Simulation summary

Formula; Space group; Case; Method; Remark; Hole mobility at 300 K (in the strained plane, on average) [cm²/(V s)]
Al2PSb; P-4m2; +2% biaxial strain in the (110) plane; PBEsol on HSE06 bands+SOC; doubtful; 618.6